Calculated properties

ScGa2AlN4 in Amm2, -0.75% uniaxial strain along [100] by WC => calculated bandgap energy 2.31 eV
La4Ag3Si in P4/mmm by DFT (r2SCAN) => heat of formation -0.35 eV per atom
FeGa2Zr6 in #189 by DFT (r2SCAN) => minimal coincident interface area with diamond(001) within 2% mismatch 133 Å², lattice-mismatch strain for the best simple fit to a diamond(001) substrate 9.2 %
tetragonal CdZnTe2(100) [zincblende (110)]/C54 RuAl2(111) junction, coincidence cell 2 by r2SCAN+rVV10 => interface separation energy 1.19 J m-2, smallest cross-interface atomic separation 2.54 Å, dipole potential step across the interface 0.493 eV
Ag4Al4Sc3(110) surface in #71 by DFT (r2SCAN) => surface energy 1.31 J m-2
YbFe2Si2 in I4/mmm by DFT (r2SCAN) => interband ε2 at 3 eV 10, interband ε2 at 5 eV 7.5
CsYbP2O7 in P21/c by DFT (r2SCAN) => 5p-projected electron count per Cs site in the occupied bands 5.9, centroid of the occupied Cs 5p PDOS (E_VBM = 0) -6.33 eV, 5d-projected electron count per Yb site in the occupied bands 1.2, centroid of the occupied Yb 5d PDOS (E_VBM = 0) -3.83 eV, 4f-projected electron count per Yb site in the occupied bands 13, centroid of the occupied Yb 4f PDOS (E_VBM = 0) -1.23 eV
CoSi2 on Si(001), with segregated Al by DFT (r2SCAN) => interfacial energy 1.18 J m-2
Ca3Au on Ga2AsP(001) by DFT (r2SCAN) => interfacial energy -1.49 J m-2
ZrNb2Ir in F-43m by DFT (r2SCAN) => bare plasma frequency ωpl 5.00 eV, vF,rms 4.95 ×10⁵ m/s, electrical resistivity times electron MFP 11.3 ×10⁻¹⁶ Ω m²
Sb2Sn4Zr3 in #5 by DFT (r2SCAN) => Bader partial charge averaged over Zr sites 1.28 e, Bader partial charge averaged over Sn sites -0.54 e, Bader partial charge averaged over Sb sites -0.84 e
Ni2Sc3Si2 in #57 by DFT (r2SCAN) => heat of formation -0.80 eV per atom
BrIPd in #14 by r2SCAN+rVV10 => mean atomic volume 28.7 Å3/atom
AsCo4La2Sb3 in #38 by MACE-MPA-0 (machine-learned potential) => lowest zone-center optical phonon frequency (negative if imaginary) 40.28 cm^-1
W2CoIr in Pmma, 2 + 2 superlattice by DFT (r2SCAN) => density of electronic states g(E) within roughly 0.4 eV on either side of the Fermi level 0.744 states/eV per atom
CuKS in #187 by DFT-PBEsol => stiffness matrix element C13 15.93 GPa, stiffness matrix element C33 62.96 GPa, stiffness matrix element C44 19.17 GPa, Poisson's ratio from the Hill-averaged bulk and shear moduli 0.249, isotropic aggregate VP 4.959 km/s, shear sound speed (polycrystalline) 2.867 km/s
P63/mmc MnTe(0001) on Pnma BaCu2S2(101) by r2SCAN+rVV10 with HSE06 band edges => hole barrier from MnTe into BaCu2S2 0.926 eV, electron barrier from BaCu2S2 into MnTe -0.0408 eV
amorphous Hf57Si24Mg19 oxide by r2SCAN with HSE06's shift (remark: a learned potential made the glass) => calculated optical band gap (Tauc) 5.761 eV, refractive index n at λ = 633 nm 1.889
Bi2SnSr2 in #127, 119Sn nuclear gamma resonance (NGR) spectrum by r2SCAN+rVV10 => Sn isomer shift δ (vs. CaSnO3 or SnO2) 2.70 mm/s, Mössbauer quadrupole splitting of tin 1.51 mm/s, EFG Vzz (Sn) -18.2 ×10²¹ V/m², asymmetry parameter of the electric field gradient at Sn 0.00
I41/amd Sn(101) on Fm-3m Na2Te(111) by r2SCAN+rVV10 (remark: this method failed a lab check: work of separation) => interface separation energy 0.400 J m-2
Ag2BiSbSe4 in P2/m by rev-vdW-DF2 => lowest zone-center optical phonon frequency (negative if imaginary) 35.58 cm^-1
Sr2Ag3Al4Si in P-4m2 by DFT (r2SCAN) => volume-normalised absorption cross-section of a small spherical particle in water over 400–700 nm 18 μm²/μm³, volume-normalised absorption cross-section of a small spherical particle in water over 700–1350 nm 7.1 μm²/μm³
Al3Sc(111) on top of wolframite-type InTaO4(010) by r2SCAN+rVV10 (remark: this method failed its lab check) => work of interfacial separation per unit area 1.84 J m-2, adhesion energy Wad (capped at twice the metal's surface energy) 1.84 J m-2, Young's contact angle 77 °
Cu2Mn3O8 in #12, 300 K by r2SCAN+U => a-axis lattice thermal conductivity of a single 100 nm grain 5.0 W m⁻¹ K⁻¹, lattice thermal conductivity along the b axis within a single 100 nm grain 10 W m⁻¹ K⁻¹, intragrain lattice thermal conductivity along c for a grain size of 100 nm 8.9 W m⁻¹ K⁻¹
CrN2Ti in #166 by DFT (r2SCAN) => Cr 3d partial density of states at the Fermi level per eV per Cr atom 0.20, Ti 3d partial density of states at the Fermi level per eV per Ti atom 0.68, N 2p partial density of states at the Fermi level per eV per N atom 0.060
Bi2IrZr4 in #140 by DFT (r2SCAN) => EFG Vzz (Zr) 6.47 ×10²¹ V/m², asymmetry parameter of the electric field gradient at Zr 0.11, magnitude of CQ(Zr) 27.5 MHz, highest-frequency Zr NQR line 8.23 MHz, EFG Vzz (Bi) 17.2 ×10²¹ V/m²
GePt4Si2SnZr4 in #6, +1.2% uniaxial deformation along [001] by hybrid DFT (HSE06) => length of lattice vector a 7.559 Å, b-axis lattice constant 4.346 Å, cell parameter along the c axis 7.657 Å, ρ 9.777 g/cm^3, mean nearest-neighbour distance 2.637 Å, shortest bond length from Ge to its first coordination sphere 2.651 Å
Bi2Pd in Fm-3m, (110) surface, 7.2 Å film by hybrid DFT (HSE06) => calculated bandgap energy 0.00 eV; vs expt.: bulk Bi2Pd (phase not stated): band gap = 0 eV (a metal, no gap)
t-ZrO2(100) with a cubic BeSe(110) overlayer by r2SCAN+rVV10 with HSE06 band edges => hole barrier from BeSe into ZrO2 3.14 eV, electron barrier from ZrO2 into BeSe 0.784 eV
Ga2SSe2 in #8 by DFT (LDA) => electron effective mass 0.20 mₑ
Cs3F6Sc in #225, using the Rb3ScF6 cell parameters by HSE06+BSE => binding energy E_bind of the lowest momentum-direct exciton 2.277 eV, excitation energy of the lowest-lying bright excitonic state 6.532 eV, strong optical absorption onset E_onset at 10 μm⁻¹ 7.161 eV, 589 nm reflectivity 5.378 %, n at 589 nm 1.604
CrF6InPb in #163 by hybrid DFT (HSE06) => calculated bandgap energy 3.13 eV